Q: What does r2SCAN meta-GGA give for tetragonal BaZn2Sn2 in I4/mmm?
A: The formation energy is -0.45 eV/atom.

Task: estimate the rev-vdW-DF2 result for monoclinic FeV2S6 in C2/m.
Answer: volume 16.8 Å³/atom